Calculated properties

r²SCAN+U run on rhombohedral UPuCl6 (R-3, no. 148) finished: electron effective mass = 8.40 m0
DFT (r2SCAN) run on MgZnS2 (P-4m2), self-trapped hole (remark: no self-trapped carrier was found) finished: E_trap = 0.00 eV